First-principles data

At the PET-OMat-S (machine-learned potential) level, Ga5BP6 in No. 156 shows a volume of the unit cell (12 atoms) of 231.4 Å³.